First-principles data

With PBEsol+DMFT, we obtain for NiCuTe (F-43m) (at 20 GPa) an electronic heat capacity coefficient γ of 3.270 mJ/(mol K²).
With r²SCAN, we obtain for monoclinic Sc4Mn2Ga3C3 (scandium manganese gallium carbide) (C2/c, No. 15) an energy above hull of 27 meV/atom, a cohesive energy of 5.02 eV/atom, a states at Fermi level of 0.17 per eV per atom, an unenhanced Sommerfeld coefficient of 4.8 mJ/(mol K²) and a density of 5.07 g/cm³.
Calculations on amorphous Ga29Sn28In22Zn21 oxide with r2SCAN+rVV10 (remark: a learned potential made the glass) yield a vibrational entropy at 300 K of 2.50 k_B per atom and a zero-point energy of 65.7 meV/atom.
Calculations on tetragonal Ca2RhPtN (calcium rhodium platinum nitride) (P4/mmm, No. 123) with r²SCAN yield an energy above hull of 86 meV/atom, a cohesive energy of 4.78 eV/atom, a states at Fermi level of 0.42 per eV per atom, an unenhanced Sommerfeld coefficient of 5.00 mJ/(mol K²), a density of 7.12 g/cm³ and a formation energy with spin-orbit coupling of -0.730 eV/atom.
With r2SCAN+U+rVV10, we obtain for In2Cr2F7 (Cmmm) an energy above hull of 198 meV/atom, a states at Fermi level of 0.15 per eV per atom, an unenhanced Sommerfeld coefficient of 4.0 mJ/(mol K²) and a density of 5.14 g/cm³.
With r²SCAN, we obtain for tetragonal intermetallic La4PdAu (P4/mcc, No. 124) an energy above hull of 47 meV/atom, a cohesive energy of 4.44 eV/atom, a states at Fermi level of 0.65 per eV per atom, an unenhanced Sommerfeld coefficient of 9.24 mJ/(mol K²), a density of 7.85 g/cm³ and a formation energy with spin-orbit coupling of -0.568 eV/atom.
Calculations on tetragonal intermetallic Sc3HfAg2 (P4/mmm, No. 123) with r²SCAN yield an energy above hull of 38 meV/atom, a cohesive energy of 4.18 eV/atom, a states at Fermi level of 0.86 per eV per atom, an unenhanced Sommerfeld coefficient of 12.12 mJ/(mol K²), a density of 6.97 g/cm³ and a formation energy with spin-orbit coupling of -0.153 eV/atom.
With r²SCAN, we obtain for YPd4In (F-43m) an energy above hull of 96 meV/atom, a cohesive energy of 4.51 eV/atom, a states at Fermi level of 0.48 per eV per atom, an unenhanced Sommerfeld coefficient of 6.78 mJ/(mol K²) and a density of 9.71 g/cm³.
Calculations on δ′-SrSiO3 (P21/c) with r2SCAN, harmonic yield a ratio of the lowest phonon gap's upper edge to its lower (1 if there is no gap) by r2SCAN of 1.04, a zero-point energy by r2SCAN of 80.5 meV per atom and a vibrational entropy at 298 K by r2SCAN of 95.0 J/(mol K). As measured, SrSiO3 (C2/c) has a standard entropy of 96.6 J/(mol K) (298 K).
Calculations on PtNi5 (P4/mmm) (on the lattice of CoNi5) with PBEsol+DMFT yield an electronic heat capacity coefficient γ of 82.44 mJ/(mol K²).
Calculations on La2NI3 (C2/m) with r2SCAN+rVV10 yield a vibrational entropy (50 K) of 45.0 J/(mol K), a vibrational entropy (100 K) of 108.6 J/(mol K), a vibrational entropy (200 K) of 193.2 J/(mol K), a vibrational entropy (298 K) of 248.4 J/(mol K), a vibrational entropy (600 K) of 349.8 J/(mol K) and a vibrational entropy (1000 K) of 425.4 J/(mol K).
Calculations on Zr3Mn8Al (P3m1) with r²SCAN yield an energy above hull of 38 meV/atom, a cohesive energy of 4.03 eV/atom, a states at Fermi level of 0.66 per eV per atom, an unenhanced Sommerfeld coefficient of 18.6 mJ/(mol K²) and a density of 6.47 g/cm³.
With r²SCAN, we obtain for rhombohedral intermetallic Sc4Rh2Zn (R-3m, No. 166) an energy above hull of 62 meV/atom, a cohesive energy of 4.74 eV/atom, a states at Fermi level of 0.69 per eV per atom, an unenhanced Sommerfeld coefficient of 11.41 mJ/(mol K²) and a density of 5.62 g/cm³.
With r²SCAN, we obtain for Nb3Co4B7 (Cmcm) an energy above hull of 7 meV/atom, a cohesive energy of 6.39 eV/atom, a states at Fermi level of 0.37 per eV per atom, an unenhanced Sommerfeld coefficient of 12.2 mJ/(mol K²) and a density of 7.62 g/cm³.
With r²SCAN, we obtain for tetragonal Ta2WRu5B2 (tantalum tungsten ruthenium boride) (P4/mbm, No. 127) an energy above hull of 0.0 meV/atom, a cohesive energy of 7.23 eV/atom, a states at Fermi level of 0.23 per eV per atom, an unenhanced Sommerfeld coefficient of 5.4 mJ/(mol K²), a density of 13.63 g/cm³ and a formation energy with spin-orbit coupling of -0.452 eV/atom.
With a learned potential, harmonic, at constant volume, without any electrons' part, on a structure that the potential relaxed and DFT didn't, we obtain for BaLuO2H (P31) a harmonic heat capacity at 298 K by a learned potential of 95.0 J/(mol K).